DFT results

r2SCAN+rVV10 gives the 121Sb Mössbauer spectrum of FrBaSbS4 (P21/m) an isomer shift against InSb (Sb) of 2.99 mm/s, a quadrupole coupling (Sb) of -1.25 mm/s, a field gradient Vzz (Sb) of 2.85 ×10²¹ V/m² and a field gradient's asymmetry (Sb) of 0.85.
r2SCAN+rVV10 with HSE06 band edges gives the Nb_Ti defect in triclinic CuTiPSe5 (#2) (Wyckoff site 2i, x = 0.23, y = 0.5, z = 0.5) a transition level above valence band (+1/0) of 0.14 eV and a transition level below conduction band (+1/0) of 0.79 eV.
r2SCAN gives orthorhombic lithium manganese telluride LiMnTe2 (#60) an energy of formation of -0.7 eV/atom.
r2SCAN predicts that orthorhombic lanthanum germanide La2Ge9 (#59) has an electrons per atom (filled shells, La 5d) of 2.2, a band centre from the Fermi level (filled shells, La 5d) of -2.66 eV, an electrons per atom (filled shells, La 4f) of 0.2, a band centre from the Fermi level (filled shells, La 4f) of -1.41 eV, an electrons per atom (filled shells, Ge 4s) of 1.4 and a band centre from the Fermi level (filled shells, Ge 4s) of -8.23 eV.
r2SCAN predicts that cubic lutetium nickel silicide Lu3Ni6Si2 (#229) has a density of 9.78 g/cm³, an energy above competing phases of -17 meV/atom, a cohesive energy of 5.25 eV/atom and a states at Fermi level of 0.27 per eV per atom.
r2SCAN gives monoclinic neodymium titanium oxide Nd2Ti4O11 (#15) an energy of formation of -3.5 eV/atom.
LDA predicts that tetragonal cesium lithium selenide CsLiSe (#129) has a lowest optical phonon at the zone centre (negative if imaginary) of 58.31 cm⁻¹.
r2SCAN gives hexagonal titanium cobalt phosphide Ti6CoP2 (#189) a largest spin moment within a sphere of 0.35 μB.